DFT results

formula & space group & case & functional & result \\
\hline
orthorhombic ScGa$_2$ & Cmmm, #65 & - & r2SCAN & E$_{hull}$ 50 meV/atom; cohesive energy E$_c$ 3.81 eV/atom; total DOS at the Fermi energy 0.40 per eV per atom; Sommerfeld parameter γ from the bare DOS at E$_F$ 2.79 mJ/(mol K²); theoretical density 5.78 g/cm3 \\
tetragonal LaMg$_4$Ni$_2$ & I4/mmm, #139 & double counting: fixed, bands: r2scan, kelvin: 600 & r2SCAN+DMFT at 600 K with a fixed double counting & percentage of magnetic-ion-derived states at the poorer edge of the DMFT gap E$_g$, reported as 0 if E$_g$ is zero or set by a wide band 0.00 %; electronic heat capacity coefficient by DMFT 15.82 mJ/(mol K²) \\
CuPdOSe & P4/nmm & - & r2SCAN & E$_{hull}$ 476 meV/atom; cohesive energy E$_c$ 3.44 eV/atom; total DOS at the Fermi energy 0.36 per eV per atom; Sommerfeld parameter γ from the bare DOS at E$_F$ 3.40 mJ/(mol K²); theoretical density 7.15 g/cm3 \\
BaSi(BO3)2 & R-3 & - & r2SCAN & C$_v$(50 K) 22 J/(mol K); C$_v$(100 K) 53 J/(mol K); C$_v$(200 K) 109 J/(mol K); C$_v$(298 K) 148 J/(mol K); C$_v$(600 K) 207 J/(mol K); C$_v$(1000 K) 231 J/(mol K) \\
tetragonal TaPdAl$_2$ & P4/mmm, #123 & - & r2SCAN & E$_{hull}$ 66 meV/atom; cohesive energy E$_c$ 5.41 eV/atom; total DOS at the Fermi energy 0.37 per eV per atom; Sommerfeld parameter γ from the bare DOS at E$_F$ 3.44 mJ/(mol K²); theoretical density 9.24 g/cm3; E$_{form}$ (SOC) -0.596 eV/atom \\
trigonal ordered Mg$_{0.5}$Hg$_{0.5}$Te & P3m1, #156 & - & r2SCAN+rVV10 & S$_{vib}$(50 K) 22.6 J/(mol K); S$_{vib}$(100 K) 44.4 J/(mol K); S$_{vib}$(200 K) 73.6 J/(mol K); S$_{vib}$(298 K) 92.4 J/(mol K); S$_{vib}$(600 K) 126.4 J/(mol K); S$_{vib}$(1000 K) 151.8 J/(mol K) \\
tetragonal IrRh$_2$Co$_5$ & I4/mmm, #139 & - & PBEsol+DMFT & Sommerfeld parameter γ 100.40 mJ/(mol K²) \\
orthorhombic TiRuPt & Amm2, #38 & - & r2SCAN & E$_{hull}$ 74 meV/atom; cohesive energy E$_c$ 6.27 eV/atom; total DOS at the Fermi energy 0.71 per eV per atom; Sommerfeld parameter γ from the bare DOS at E$_F$ 5.01 mJ/(mol K²); theoretical density 12.99 g/cm3; E$_{form}$ (SOC) -0.717 eV/atom \\
rhombohedral Zr$_3$ON & R$\bar{3}$, #148 & - & r2SCAN & C$_v$(50 K) 14.0 J/(mol K); C$_v$(100 K) 47.5 J/(mol K); C$_v$(200 K) 87.5 J/(mol K); C$_v$(298 K) 104.5 J/(mol K); C$_v$(600 K) 119.0 J/(mol K); C$_v$(1000 K) 122.5 J/(mol K) \\
hexagonal LaCu$_2$ & P6/mmm, #191 & - & r2SCAN & C$_v$(50 K) 35.4 J/(mol K); C$_v$(100 K) 59.4 J/(mol K); C$_v$(200 K) 70.5 J/(mol K); C$_v$(298 K) 72.9 J/(mol K); C$_v$(600 K) 74.4 J/(mol K); C$_v$(1000 K) 74.7 J/(mol K) \\
WRh2Co & Ama2 & - & PBEsol+DMFT & Sommerfeld parameter γ 12.420 mJ/(mol K²) \\
La2Pd3Cu2 & Cmcm & - & r2SCAN & E$_{hull}$ 58 meV/atom; cohesive energy E$_c$ 4.57 eV/atom; total DOS at the Fermi energy 0.41 per eV per atom; Sommerfeld parameter γ from the bare DOS at E$_F$ 6.79 mJ/(mol K²); theoretical density 8.48 g/cm3 \\
monoclinic LaGaC & C2/m, #12 & - & r2SCAN & E$_{hull}$ 0.0 meV/atom; cohesive energy E$_c$ 5.37 eV/atom; total DOS at the Fermi energy 0.21 per eV per atom; Sommerfeld parameter γ from the bare DOS at E$_F$ 1.50 mJ/(mol K²); theoretical density 5.97 g/cm3 \\
monoclinic Ba$_2$SrBiO$_6$ & P2$_1$/c, #14 & - & r2SCAN & S$_{vib}$(50 K) 38 J/(mol K); S$_{vib}$(100 K) 108 J/(mol K); S$_{vib}$(200 K) 223 J/(mol K); S$_{vib}$(298 K) 305 J/(mol K); S$_{vib}$(600 K) 467 J/(mol K); S$_{vib}$(1000 K) 592 J/(mol K) \\
Ho2Co3Ga9 & Cmcm & - & r2SCAN & E$_{hull}$ 0.0 meV/atom; total DOS at the Fermi energy 0.35 per eV per atom; Sommerfeld parameter γ from the bare DOS at E$_F$ 11.6 mJ/(mol K²); theoretical density 8.82 g/cm3 \\
Pb2SrS3 & P-3m1 & - & PET-OMAD-S (machine-learned potential) & S at 298.15 K 255.12 J/(mol K) \\